First-principles data

Calculations on holes in Ba2Nb2O7 [Cmc21] with HSE06 + spin-orbit coupling yield a (S²σ/τ)_max at T = 300 K of 16 ×10¹⁰ W/(m K² s), a (S²σ/τ)_max at T = 600 K of 22 ×10¹⁰ W/(m K² s) and a (S²σ/τ)_max at T = 900 K of 25 ×10¹⁰ W/(m K² s). With HSE06 + spin-orbit coupling, we obtain for hole carriers in AlZn2CuTe4 [#121] a (S²σ/τ)_max at T = 300 K of 5.7 ×10¹⁰ W/(m K² s), a (S²σ/τ)_max at T = 600 K of 17 ×10¹⁰ W/(m K² s) and a (S²σ/τ)_max at T = 900 K of 34 ×10¹⁰ W/(m K² s). With r2SCAN + spin-orbit coupling, we obtain for CB electrons in Sr-celsian (Al2SrSi2O8) [#15] a (S²σ/τ)_max at T = 300 K of 2.9 ×10¹⁰ W/(m K² s), a (S²σ/τ)_max at T = 600 K of 7.9 ×10¹⁰ W/(m K² s) and a (S²σ/τ)_max at T = 900 K of 15 ×10¹⁰ W/(m K² s). Calculations on electrons in Na3AlAs2 [Ibam] with r2SCAN + spin-orbit coupling yield a maximum PF/τ at 300 K with a Seebeck coefficient of at least 100 μV/K in magnitude of 1.9 ×10¹⁰ W/(m K² s) and a maximum PF/τ at 600 K with a Seebeck coefficient of at least 100 μV/K in magnitude of 19 ×10¹⁰ W/(m K² s). With DFT-HSE06, we obtain for CB electrons in NaCl-type PrP a (S²σ/τ)_max at T = 300 K of 3.1 ×10¹⁰ W/(m K² s), a (S²σ/τ)_max at T = 600 K of 12 ×10¹⁰ W/(m K² s) and a (S²σ/τ)_max at T = 900 K of 24 ×10¹⁰ W/(m K² s). With HSE06 + spin-orbit coupling, we obtain for electrons in Ca5Te4Se [Immm] a (S²σ/τ)_max at T = 300 K of 9.3 ×10¹⁰ W/(m K² s), a (S²σ/τ)_max at T = 600 K of 26 ×10¹⁰ W/(m K² s) and a (S²σ/τ)_max at T = 900 K of 47 ×10¹⁰ W/(m K² s). Calculations on holes in SrZrTeO6 [P-31c] with HSE06 + spin-orbit coupling yield a (S²σ/τ)_max at T = 300 K of 11 ×10¹⁰ W/(m K² s), a (S²σ/τ)_max at T = 600 K of 15 ×10¹⁰ W/(m K² s) and a (S²σ/τ)_max at T = 900 K of 16 ×10¹⁰ W/(m K² s). With HSE06 + spin-orbit coupling, we obtain for hole carriers in Si7C [#215] a maximum PF/τ at 300 K with a Seebeck coefficient of at least 100 μV/K in magnitude of 13 ×10¹⁰ W/(m K² s) and a maximum PF/τ at 600 K with a Seebeck coefficient of at least 100 μV/K in magnitude of 42 ×10¹⁰ W/(m K² s). Calculations on holes in Zr3N4 [Fd-3m] with r2SCAN + spin-orbit coupling (remark: The undoped crystal's own electrons and holes change the coefficient by 10 μV/K or more up to 10¹⁸ per cm³ at 900 K, and the second set's often at heavier doping and lower temperature too. Those values hang on the gap, and on giving electrons and holes the same relaxation time. r2SCAN usually makes a gap too narrow. HSE06 gives these bands a gap of 1.59 eV) yield a (S²σ/τ)_max at T = 300 K of 26 ×10¹⁰ W/(m K² s), a (S²σ/τ)_max at T = 600 K of 75 ×10¹⁰ W/(m K² s) and a (S²σ/τ)_max at T = 900 K of 100 ×10¹⁰ W/(m K² s). With r2SCAN + spin-orbit coupling, we obtain for hole carriers in ZrAg4Se4 [#121] a (S²σ/τ)_max at T = 300 K of 12 ×10¹⁰ W/(m K² s), a (S²σ/τ)_max at T = 600 K of 28 ×10¹⁰ W/(m K² s) and a (S²σ/τ)_max at T = 900 K of 36 ×10¹⁰ W/(m K² s). With r2SCAN + spin-orbit coupling, we obtain for electrons in MgZnTeSe [R3m] a (S²σ/τ)_max at T = 300 K of 5.9 ×10¹⁰ W/(m K² s), a (S²σ/τ)_max at T = 600 K of 22 ×10¹⁰ W/(m K² s) and a (S²σ/τ)_max at T = 900 K of 49 ×10¹⁰ W/(m K² s). With r2SCAN + spin-orbit coupling, we obtain for CB electrons in Hf3PN6 [#36] (remark: The undoped crystal's own electrons and holes change the coefficient by 10 μV/K or more up to 10²¹ per cm³ at 300 K, up to 10²¹ at 600 K and up to 10²¹ at 900 K, and the second set's often at heavier doping and lower temperature too. Those values, of which some even have their sign reversed, hang on the overlap, and on giving electrons and holes the same relaxation time. r2SCAN can close a real gap. HSE06 gives these bands no gap) a (S²σ/τ)_max at T = 300 K of 0.025 ×10¹⁰ W/(m K² s), a (S²σ/τ)_max at T = 600 K of 0.071 ×10¹⁰ W/(m K² s) and a (S²σ/τ)_max at T = 900 K of 0.15 ×10¹⁰ W/(m K² s). With r2SCAN + spin-orbit coupling, we obtain for CB electrons in In2ZnSeS3 [#1] a (S²σ/τ)_max at T = 300 K of 1.8 ×10¹⁰ W/(m K² s), a (S²σ/τ)_max at T = 600 K of 4.8 ×10¹⁰ W/(m K² s) and a (S²σ/τ)_max at T = 900 K of 8.5 ×10¹⁰ W/(m K² s). With HSE06 + spin-orbit coupling, we obtain for hole carriers in C12H22CaO14 [#5] a (S²σ/τ)_max at T = 300 K of 6.3 ×10¹⁰ W/(m K² s), a (S²σ/τ)_max at T = 600 K of 8.5 ×10¹⁰ W/(m K² s) and a (S²σ/τ)_max at T = 900 K of 12 ×10¹⁰ W/(m K² s). With HSE06 + spin-orbit coupling, we obtain for hole carriers in TaGaBa2O6 [#225] a (S²σ/τ)_max at T = 300 K of 35 ×10¹⁰ W/(m K² s), a (S²σ/τ)_max at T = 600 K of 64 ×10¹⁰ W/(m K² s) and a (S²σ/τ)_max at T = 900 K of 79 ×10¹⁰ W/(m K² s). With HSE06 + spin-orbit coupling, we obtain for hole carriers in kiddcreekite (WSnCu6S8) a (S²σ/τ)_max at T = 300 K of 17 ×10¹⁰ W/(m K² s), a (S²σ/τ)_max at T = 600 K of 46 ×10¹⁰ W/(m K² s) and a (S²σ/τ)_max at T = 900 K of 72 ×10¹⁰ W/(m K² s). With HSE06 + spin-orbit coupling, we obtain for holes in LiInRh4O8 [F-43m] a (S²σ/τ)_max at T = 300 K of 27 ×10¹⁰ W/(m K² s), a (S²σ/τ)_max at T = 600 K of 39 ×10¹⁰ W/(m K² s) and a (S²σ/τ)_max at T = 900 K of 39 ×10¹⁰ W/(m K² s). Calculations on hole carriers in ErKO2 [#166] with DFT-HSE06 yield a (S²σ/τ)_max at T = 300 K of 30 ×10¹⁰ W/(m K² s), a (S²σ/τ)_max at T = 600 K of 53 ×10¹⁰ W/(m K² s) and a (S²σ/τ)_max at T = 900 K of 63 ×10¹⁰ W/(m K² s). Calculations on CB electrons in ZnBa2S3 [#62] with HSE06 + spin-orbit coupling yield a (S²σ/τ)_max at T = 300 K of 4.0 ×10¹⁰ W/(m K² s), a (S²σ/τ)_max at T = 600 K of 11 ×10¹⁰ W/(m K² s) and a (S²σ/τ)_max at T = 900 K of 20 ×10¹⁰ W/(m K² s). With HSE06 + spin-orbit coupling, we obtain for holes in MgZn2F6 [P-31m] a (S²σ/τ)_max at T = 300 K of 18 ×10¹⁰ W/(m K² s), a (S²σ/τ)_max at T = 600 K of 32 ×10¹⁰ W/(m K² s) and a (S²σ/τ)_max at T = 900 K of 37 ×10¹⁰ W/(m K² s). Calculations on hole carriers in Au5Cs7O2 [#71] with HSE06 + spin-orbit coupling yield a (S²σ/τ)_max at T = 300 K of 5.6 ×10¹⁰ W/(m K² s), a (S²σ/τ)_max at T = 600 K of 6.3 ×10¹⁰ W/(m K² s) and a (S²σ/τ)_max at T = 900 K of 5.8 ×10¹⁰ W/(m K² s). Calculations on CB electrons in IrSbS4 [#12] with r2SCAN + spin-orbit coupling (remark: The undoped crystal's own electrons and holes change the coefficient by 10 μV/K or more up to 10¹⁸ per cm³ at 900 K, and the second set's often at heavier doping and lower temperature too. Those values hang on the gap, and on giving electrons and holes the same relaxation time. r2SCAN usually makes a gap too narrow. HSE06 gives these bands a gap of 1.78 eV) yield a (S²σ/τ)_max at T = 300 K of 14 ×10¹⁰ W/(m K² s), a (S²σ/τ)_max at T = 600 K of 35 ×10¹⁰ W/(m K² s) and a (S²σ/τ)_max at T = 900 K of 48 ×10¹⁰ W/(m K² s). Calculations on hole carriers in ilmenite-type TlSbO3 with r2SCAN + spin-orbit coupling yield a maximum PF/τ at 300 K with a Seebeck coefficient of at least 100 μV/K in magnitude of 3.8 ×10¹⁰ W/(m K² s) and a maximum PF/τ at 600 K with a Seebeck coefficient of at least 100 μV/K in magnitude of 19 ×10¹⁰ W/(m K² s). Calculations on hole carriers in pabstite (SnBaSi3O9) with r2SCAN + spin-orbit coupling yield a (S²σ/τ)_max at T = 300 K of 11 ×10¹⁰ W/(m K² s), a (S²σ/τ)_max at T = 600 K of 19 ×10¹⁰ W/(m K² s) and a (S²σ/τ)_max at T = 900 K of 22 ×10¹⁰ W/(m K² s). With HSE06 + spin-orbit coupling, we obtain for CB electrons in AlAgO2 [#33] a (S²σ/τ)_max at T = 300 K of 2.6 ×10¹⁰ W/(m K² s), a (S²σ/τ)_max at T = 600 K of 7.3 ×10¹⁰ W/(m K² s) and a (S²σ/τ)_max at T = 900 K of 13 ×10¹⁰ W/(m K² s). With HSE06 + spin-orbit coupling, we obtain for CB electrons in CdMgSe2 [#8] a (S²σ/τ)_max at T = 300 K of 1.7 ×10¹⁰ W/(m K² s), a (S²σ/τ)_max at T = 600 K of 4.6 ×10¹⁰ W/(m K² s) and a (S²σ/τ)_max at T = 900 K of 8.2 ×10¹⁰ W/(m K² s). Calculations on CB electrons in ZnMgO2 [#33] with HSE06 + spin-orbit coupling yield a (S²σ/τ)_max at T = 300 K of 2.4 ×10¹⁰ W/(m K² s), a (S²σ/τ)_max at T = 600 K of 6.6 ×10¹⁰ W/(m K² s) and a (S²σ/τ)_max at T = 900 K of 12 ×10¹⁰ W/(m K² s). Calculations on hole carriers in Ge2AsS2 [#12] with r2SCAN + spin-orbit coupling (remark: The undoped crystal's own electrons and holes change the coefficient by 10 μV/K or more up to 10²¹ per cm³ at 300 K, up to 10²¹ at 600 K and up to 10²¹ at 900 K, and the second set's often at heavier doping and lower temperature too. Those values hang on the overlap, and on giving electrons and holes the same relaxation time. r2SCAN can close a real gap. HSE06 gives these bands no gap) yield a (S²σ/τ)_max at T = 300 K of 0.38 ×10¹⁰ W/(m K² s), a (S²σ/τ)_max at T = 600 K of 1.4 ×10¹⁰ W/(m K² s) and a (S²σ/τ)_max at T = 900 K of 2.7 ×10¹⁰ W/(m K² s). Calculations on hole carriers in Zn3SeS2 [#9] with HSE06 + spin-orbit coupling yield a (S²σ/τ)_max at T = 300 K of 11 ×10¹⁰ W/(m K² s), a (S²σ/τ)_max at T = 600 K of 37 ×10¹⁰ W/(m K² s) and a (S²σ/τ)_max at T = 900 K of 64 ×10¹⁰ W/(m K² s). With r2SCAN + spin-orbit coupling, we obtain for hole carriers in Cu3PSe4 [#121] (remark: The undoped crystal's own electrons and holes change the coefficient by 10 μV/K or more up to 10¹⁸ per cm³ at 300 K, up to 10¹⁹ at 600 K and up to 10²⁰ at 900 K, and the second set's often at heavier doping and lower temperature too. Those values, of which some even have their sign reversed, hang on the gap, and on giving electrons and holes the same relaxation time. r2SCAN usually makes a gap too narrow. HSE06 gives these bands a gap of 0.89 eV) a (S²σ/τ)_max at T = 300 K of 19 ×10¹⁰ W/(m K² s), a (S²σ/τ)_max at T = 600 K of 57 ×10¹⁰ W/(m K² s) and a (S²σ/τ)_max at T = 900 K of 91 ×10¹⁰ W/(m K² s). With HSE06 + spin-orbit coupling, we obtain for holes in Ag3InAl2Se6 [I-4] a (S²σ/τ)_max at T = 300 K of 6.7 ×10¹⁰ W/(m K² s), a (S²σ/τ)_max at T = 600 K of 16 ×10¹⁰ W/(m K² s) and a (S²σ/τ)_max at T = 900 K of 22 ×10¹⁰ W/(m K² s). Calculations on CB electrons in ZnBa2As2 [#72] with HSE06 + spin-orbit coupling yield a maximum PF/τ at 300 K with a Seebeck coefficient of at least 100 μV/K in magnitude of 3.8 ×10¹⁰ W/(m K² s) and a maximum PF/τ at 600 K with a Seebeck coefficient of at least 100 μV/K in magnitude of 30 ×10¹⁰ W/(m K² s).